DFT results

GW (G0W0@r²SCAN) predicts that lead monosulfide in Pnma has a calculated band gap of 1.80 eV. When PbS (phase not stated) is measured, the band gap is 0.41 eV (bulk crystal).
HSE06 with spin–orbit coupling predicts that Ag$_{2}$GeS$_{3}$ in Cc has an undoped Seebeck coefficient at 900 K of -697 uV/K.